{"compound": "Ge2Te3I4", "space_group": "C2/m", "method": "r2SCAN+D4, averaged at 300 K", "average hole effective mass [m0]": 1.01}
{"compound": "Pb4Se3Cl2", "space_group": "P-3m1", "method": "r2SCAN+rVV10, averaged at 300 K", "average hole effective mass [m0]": 0.55}
{"compound": "double perovskite K2NaAlH6", "method": "a calculation of effective masses (r2SCAN on HSE06's structure, without spin-orbit coupling)", "average hole effective mass [m0]": 1.08, "conduction-band density of states effective mass [m0]": 0.41, "lightest principal electron mass [m0]": 0.41, "m*e along the heaviest axis [m0]": 0.41, "CB to CB+1 separation ΔE at the CBM k-point [eV]": 3.24, "density of states effective mass of holes mdh [m0]": 2.35}
{"compound": "TlSn2Se2Cl", "space_group": "Pmn21", "method": "r2SCAN, averaged at 300 K", "average hole effective mass [m0]": 0.23}
{"compound": "ordered GeTe0.5Se0.5", "space_group": "R3m", "method": "r2SCAN+rVV10, averaged at 300 K", "average hole effective mass [m0]": 0.24}
{"compound": "SrFeAsH", "space_group": "P4/nmm", "method": "r2SCAN, averaged at 300 K", "average hole effective mass [m0]": 0.91}
{"compound": "MgIn2Se4", "space_group": "R-3m", "method": "r2SCAN, averaged at 300 K", "average hole effective mass [m0]": 2.53}
{"compound": "Y2GeBr2", "space_group": "R-3m", "method": "r2SCAN+D4, averaged at 300 K", "average hole effective mass [m0]": 1.11}